Calculated properties

Ge<sub>3</sub>F<sub>8</sub> (P2<sub>1</sub>/c, no. 14) | r2SCAN+rVV10 | energy above hull: 0.0 meV/atom | cohesive energy: 4.18 eV/atom | density: 4.29 g/cm³
non-crystalline Se-Sn-Sb-Ge (13 at.% Sn, 6 at.% Sb and 5 at.% Ge, balance Se) | r2SCAN+rVV10 (remark: a learned potential made the glass; this method failed its lab check; its conductivities tend to be low) | Allen-Feldman thermal conductivity at 300 K: 0.140 W/(m K) | thermal diffusivity at 300 K: 0.107 mm²/s
K<sub>2</sub>AgSb<sub>3</sub>O<sub>9</sub> (Pn-3, no. 201), vacancy on the Ag sublattice (VAg) | r2SCAN with HSE06 band edges (remark: further charges may be stable) | unpaired electrons (charge 0): 1 | unpaired electrons (charge -1): 0.00
Y6Ir2In (Immm) | DFT-r2SCAN | unscreened plasma energy of free electrons: 1.64 eV | least unscreened plasma energy over polarisations: 1.53 eV | lowest plasmon: 12.80 eV | plasmonic quality −ε1/ε2 at 633 nm: 0.01 | sunlight absorbed by an opaque piece: 44 % | daylight through a 10 nm film: 25 %
orthorhombic SrIrO<sub>3</sub> | DFT-r2SCAN (remark: may be too low, without LO-TO splitting) | highest phonon frequency: 618 cm-1
CrPaSi<sub>2</sub>O<sub>8</sub> (I-4m2, no. 119) | r2SCAN+U | sizes of spin moments (with spin-orbit coupling, Cr): 2.57 μB
CsK3Ag2Sb2 (Pm) | r2SCAN+rVV10 | electrons per atom (filled shells, Cs 5p): 6.0 | band centre from the valence band top (filled shells, Cs 5p): -9.26 eV | electrons per atom (filled shells, K 3p): 6.0 | band centre from the valence band top (filled shells, K 3p): -14.61 eV | electrons per atom (filled shells, Ag 4d): 9.9 | band centre from the valence band top (filled shells, Ag 4d): -3.85 eV
amorphous Hf88Sr12 oxynitride with 21% N | r2SCAN with HSE06's shift (remark: a learned potential made the glass) | calculated Tauc gap: 4.022 eV | refractive index at 633 nm: 2.206
ordered K<sub>1.25</sub>Na<sub>0.75</sub>MoO<sub>4</sub> (P1, no. 1), vacancy on the O sublattice (VO), on the 1a site, fractional coordinates 0.76, 0.05, 0.67 | r2SCAN with HSE06 band edges (remark: further charges may be stable) | unpaired electrons (charge +2): 0.00 | unpaired electrons (charge 0): 0.00 | unpaired electrons (charge -1): 1
SrBiSb<sub>2</sub> (P4/mmm, no. 123) | r2SCAN+rVV10 | width of hyperbolic range: 0.00 eV | mean interband ε2 from 800 to 2500 nm: 50
CoSnSi (F-43m) | MACE-MPA-0 (machine-learned potential) | bulk modulus: 136 GPa
TlVO<sub>3</sub> (Pbcm, no. 57) | DFT-r2SCAN (remark: elastically unstable) | elastic constant (C11): 36.5 GPa | elastic constant (C12): 31.3 GPa | elastic constant (C13): 29.0 GPa | elastic constant (C22): 46.8 GPa | elastic constant (C23): 21.5 GPa | elastic constant (C33): 76.8 GPa